First-principles data

Q: What does r2SCAN give for tetragonal BaLaAg2 (space group P4/mmm, tetragonal)?
A: The plasma frequency is 3.95 eV, the rms Fermi velocity is 4.02 ×10⁵ m/s, the resistivity times mean free path is 13.6 ×10⁻¹⁶ Ω m², the lowest plasma frequency is 3.71 eV, the highest plasma frequency is 4.07 eV and the resistivity times mean free path along best axis is 13.0 ×10⁻¹⁶ Ω m².

Task: estimate the r2SCAN result for Sr5AuZn4 (space group P4/mmm).
Answer: plasma frequency 4.57 eV, rms Fermi velocity 5.85 ×10⁵ m/s, resistivity times mean free path 15.6 ×10⁻¹⁶ Ω m², lowest plasma frequency 4.37 eV, highest plasma frequency 4.67 eV and resistivity times mean free path along best axis 14.1 ×10⁻¹⁶ Ω m²

Task: estimate the r2SCAN result for LaRu4P4 (space group P4/mmm).
Answer: plasma frequency 2.81 eV, rms Fermi velocity 3.47 ×10⁵ m/s, resistivity times mean free path 23.2 ×10⁻¹⁶ Ω m², lowest plasma frequency 2.50 eV, highest plasma frequency 2.95 eV and resistivity times mean free path along best axis 21.5 ×10⁻¹⁶ Ω m²

Q: What does r2SCAN give for monoclinic MnNbRhSe4 (space group Cm, monoclinic)?
A: The plasma frequency is 1.45 eV, the rms Fermi velocity is 2.53 ×10⁵ m/s, the resistivity times mean free path is 62.3 ×10⁻¹⁶ Ω m², the lowest plasma frequency is 0.92 eV, the highest plasma frequency is 1.78 eV and the resistivity times mean free path along best axis is 39.3 ×10⁻¹⁶ Ω m².

Task: estimate the r2SCAN result for orthorhombic Ca2Pd2Sn (space group Fdd2, orthorhombic).
Answer: plasma frequency 1.64 eV, rms Fermi velocity 3.46 ×10⁵ m/s, resistivity times mean free path 71.6 ×10⁻¹⁶ Ω m², lowest plasma frequency 0.91 eV, highest plasma frequency 2.19 eV and resistivity times mean free path along best axis 46.6 ×10⁻¹⁶ Ω m²

Q: What does r2SCAN give for tetragonal Ba4IrAu (space group I4/mcm, tetragonal)?
A: The plasma frequency is 2.32 eV, the rms Fermi velocity is 4.10 ×10⁵ m/s, the resistivity times mean free path is 39.2 ×10⁻¹⁶ Ω m², the lowest plasma frequency is 2.31 eV, the highest plasma frequency is 2.33 eV and the resistivity times mean free path along best axis is 38.3 ×10⁻¹⁶ Ω m².

Q: What does r2SCAN give for La3Ru4Ge4 (space group I-43m)?
A: The plasma frequency is 2.98 eV, the rms Fermi velocity is 2.85 ×10⁵ m/s and the resistivity times mean free path is 16.9 ×10⁻¹⁶ Ω m².

Task: estimate the r2SCAN result for monoclinic Ta3H2 (space group C2/m, monoclinic).
Answer: plasma frequency 5.06 eV, rms Fermi velocity 5.57 ×10⁵ m/s, resistivity times mean free path 12.2 ×10⁻¹⁶ Ω m², lowest plasma frequency 4.74 eV, highest plasma frequency 5.42 eV and resistivity times mean free path along best axis 10.8 ×10⁻¹⁶ Ω m²

Task: estimate the r2SCAN result for tetragonal Cu2Ag5 (space group I4/mmm, tetragonal).
Answer: plasma frequency 8.46 eV, rms Fermi velocity 12.7 ×10⁵ m/s, resistivity times mean free path 9.03 ×10⁻¹⁶ Ω m², lowest plasma frequency 8.25 eV, highest plasma frequency 8.86 eV and resistivity times mean free path along best axis 9.00 ×10⁻¹⁶ Ω m²

Q: What does r2SCAN give for cubic CaLaCuGa (space group F-43m, cubic)?
A: The plasma frequency is 4.38 eV, the rms Fermi velocity is 4.93 ×10⁵ m/s and the resistivity times mean free path is 13.9 ×10⁻¹⁶ Ω m².

Task: estimate the r2SCAN result for rhombohedral Sc4AgGa2Al (space group R-3m, rhombohedral).
Answer: plasma frequency 2.97 eV, rms Fermi velocity 3.05 ×10⁵ m/s, resistivity times mean free path 18.9 ×10⁻¹⁶ Ω m², lowest plasma frequency 2.88 eV, highest plasma frequency 3.15 eV and resistivity times mean free path along best axis 17.4 ×10⁻¹⁶ Ω m²

Q: What does r2SCAN give for tetragonal Ba2Pd4AuGa3 (space group P-4m2, tetragonal)?
A: The plasma frequency is 4.20 eV, the rms Fermi velocity is 5.54 ×10⁵ m/s, the resistivity times mean free path is 16.4 ×10⁻¹⁶ Ω m², the lowest plasma frequency is 2.91 eV, the highest plasma frequency is 4.72 eV and the resistivity times mean free path along best axis is 13.1 ×10⁻¹⁶ Ω m².

Task: estimate the r2SCAN result for YZr4Zn5 (space group P4/mmm).
Answer: plasma frequency 2.14 eV, rms Fermi velocity 2.82 ×10⁵ m/s, resistivity times mean free path 33.4 ×10⁻¹⁶ Ω m², lowest plasma frequency 1.44 eV, highest plasma frequency 2.42 eV and resistivity times mean free path along best axis 26.8 ×10⁻¹⁶ Ω m²

Q: What does r2SCAN give for hexagonal Zr7Rh3 (space group P63mc, hexagonal)?
A: The plasma frequency is 1.74 eV, the rms Fermi velocity is 1.56 ×10⁵ m/s, the resistivity times mean free path is 28.1 ×10⁻¹⁶ Ω m², the lowest plasma frequency is 1.48 eV, the highest plasma frequency is 1.85 eV and the resistivity times mean free path along best axis is 26.4 ×10⁻¹⁶ Ω m².

Task: estimate the r2SCAN result for tetragonal LaAg8Ga4 (space group I4/mmm, tetragonal).
Answer: plasma frequency 4.94 eV, rms Fermi velocity 7.18 ×10⁵ m/s, resistivity times mean free path 15.5 ×10⁻¹⁶ Ω m², lowest plasma frequency 4.46 eV, highest plasma frequency 5.79 eV and resistivity times mean free path along best axis 12.2 ×10⁻¹⁶ Ω m²

Q: What does r2SCAN give for monoclinic CsPb(CO3)2 (space group C2/c, monoclinic)?
A: The plasma frequency is 2.13 eV, the rms Fermi velocity is 3.35 ×10⁵ m/s, the resistivity times mean free path is 38.5 ×10⁻¹⁶ Ω m², the lowest plasma frequency is 0.37 eV, the highest plasma frequency is 2.67 eV and the resistivity times mean free path along best axis is 24.7 ×10⁻¹⁶ Ω m².

Task: estimate the r2SCAN result for orthorhombic Zr3Ni (space group Cmcm, orthorhombic).
Answer: plasma frequency 2.65 eV, rms Fermi velocity 2.18 ×10⁵ m/s, resistivity times mean free path 16.8 ×10⁻¹⁶ Ω m², lowest plasma frequency 2.20 eV, highest plasma frequency 3.04 eV and resistivity times mean free path along best axis 13.4 ×10⁻¹⁶ Ω m²

Q: What does r2SCAN give for PrNiGa (space group Pnma)?
A: The plasma frequency is 2.81 eV, the rms Fermi velocity is 3.05 ×10⁵ m/s, the resistivity times mean free path is 20.3 ×10⁻¹⁶ Ω m², the lowest plasma frequency is 2.71 eV, the highest plasma frequency is 2.88 eV and the resistivity times mean free path along best axis is 19.0 ×10⁻¹⁶ Ω m².

Q: What does r2SCAN give for orthorhombic TaMoB2 (space group Amm2, orthorhombic)?
A: The plasma frequency is 5.99 eV, the rms Fermi velocity is 6.27 ×10⁵ m/s, the resistivity times mean free path is 9.39 ×10⁻¹⁶ Ω m², the lowest plasma frequency is 5.24 eV, the highest plasma frequency is 6.39 eV and the resistivity times mean free path along best axis is 8.31 ×10⁻¹⁶ Ω m².

Task: estimate the r2SCAN+rVV10 result for rhombohedral Y8SiAs3Te4 (space group R-3m, rhombohedral).
Answer: plasma frequency 3.81 eV, rms Fermi velocity 6.71 ×10⁵ m/s, resistivity times mean free path 23.6 ×10⁻¹⁶ Ω m², lowest plasma frequency 3.09 eV, highest plasma frequency 4.12 eV and resistivity times mean free path along best axis 20.3 ×10⁻¹⁶ Ω m²

Q: What does r2SCAN give for tetragonal SrRuGe3 (space group I4mm, tetragonal)?
A: The plasma frequency is 3.93 eV, the rms Fermi velocity is 4.77 ×10⁵ m/s, the resistivity times mean free path is 16.4 ×10⁻¹⁶ Ω m², the lowest plasma frequency is 3.71 eV, the highest plasma frequency is 4.04 eV and the resistivity times mean free path along best axis is 15.4 ×10⁻¹⁶ Ω m².

Task: estimate the r2SCAN result for La3Rh2Cu2Si4 (space group Immm).
Answer: plasma frequency 3.71 eV, rms Fermi velocity 4.12 ×10⁵ m/s, resistivity times mean free path 15.8 ×10⁻¹⁶ Ω m², lowest plasma frequency 3.30 eV, highest plasma frequency 4.20 eV and resistivity times mean free path along best axis 13.1 ×10⁻¹⁶ Ω m²

Q: What does r2SCAN give for tetragonal La2ZnIn (space group P4/mmm, tetragonal)?
A: The plasma frequency is 3.28 eV, the rms Fermi velocity is 3.83 ×10⁵ m/s, the resistivity times mean free path is 21.7 ×10⁻¹⁶ Ω m², the lowest plasma frequency is 3.16 eV, the highest plasma frequency is 3.50 eV and the resistivity times mean free path along best axis is 19.8 ×10⁻¹⁶ Ω m².

Q: What does r2SCAN give for ScTiPt2 (space group Pmma)?
A: The plasma frequency is 3.95 eV, the rms Fermi velocity is 4.21 ×10⁵ m/s, the resistivity times mean free path is 14.7 ×10⁻¹⁶ Ω m², the lowest plasma frequency is 3.11 eV, the highest plasma frequency is 4.37 eV and the resistivity times mean free path along best axis is 11.6 ×10⁻¹⁶ Ω m².

Q: What does r2SCAN give for hexagonal AgAu6Sn (space group P-6m2, hexagonal)?
A: The plasma frequency is 6.24 eV, the rms Fermi velocity is 10.3 ×10⁵ m/s, the resistivity times mean free path is 14.0 ×10⁻¹⁶ Ω m², the lowest plasma frequency is 5.88 eV, the highest plasma frequency is 6.92 eV and the resistivity times mean free path along best axis is 11.2 ×10⁻¹⁶ Ω m².

Q: What does r2SCAN give for tetragonal CaLa12In3 (space group P4/mmm, tetragonal)?
A: The plasma frequency is 2.53 eV, the rms Fermi velocity is 2.59 ×10⁵ m/s, the resistivity times mean free path is 22.4 ×10⁻¹⁶ Ω m², the lowest plasma frequency is 1.87 eV, the highest plasma frequency is 2.80 eV and the resistivity times mean free path along best axis is 18.9 ×10⁻¹⁶ Ω m².

Task: estimate the r2SCAN result for monoclinic La3Ni2Zn2 (space group C2/m, monoclinic).
Answer: plasma frequency 3.05 eV, rms Fermi velocity 2.96 ×10⁵ m/s, resistivity times mean free path 16.8 ×10⁻¹⁶ Ω m², lowest plasma frequency 2.74 eV, highest plasma frequency 3.21 eV and resistivity times mean free path along best axis 14.8 ×10⁻¹⁶ Ω m²

Task: estimate the r2SCAN result for SrIrGe (space group P213).
Answer: plasma frequency 3.42 eV, rms Fermi velocity 3.75 ×10⁵ m/s and resistivity times mean free path 18.3 ×10⁻¹⁶ Ω m²

Task: estimate the r2SCAN result for orthorhombic BaCoAl4 (space group Pmma, orthorhombic).
Answer: plasma frequency 3.04 eV, rms Fermi velocity 4.06 ×10⁵ m/s, resistivity times mean free path 23.2 ×10⁻¹⁶ Ω m², lowest plasma frequency 2.55 eV, highest plasma frequency 3.54 eV and resistivity times mean free path along best axis 18.3 ×10⁻¹⁶ Ω m²

Task: estimate the r2SCAN result for tetragonal MgPd4In3 (space group I4/mmm, tetragonal).
Answer: plasma frequency 7.41 eV, rms Fermi velocity 10.4 ×10⁵ m/s, resistivity times mean free path 9.51 ×10⁻¹⁶ Ω m², lowest plasma frequency 7.20 eV, highest plasma frequency 7.51 eV and resistivity times mean free path along best axis 9.25 ×10⁻¹⁶ Ω m²

Task: estimate the r2SCAN result for Nb14WSb (space group Cmmm).
Answer: plasma frequency 4.69 eV, rms Fermi velocity 3.88 ×10⁵ m/s, resistivity times mean free path 9.42 ×10⁻¹⁶ Ω m², lowest plasma frequency 3.57 eV, highest plasma frequency 5.85 eV and resistivity times mean free path along best axis 6.04 ×10⁻¹⁶ Ω m²

Q: What does r2SCAN give for orthorhombic Sr2CaPt (space group Pnma, orthorhombic)?
A: The plasma frequency is 2.21 eV, the rms Fermi velocity is 3.35 ×10⁵ m/s, the resistivity times mean free path is 36.0 ×10⁻¹⁶ Ω m², the lowest plasma frequency is 1.73 eV, the highest plasma frequency is 2.48 eV and the resistivity times mean free path along best axis is 30.3 ×10⁻¹⁶ Ω m².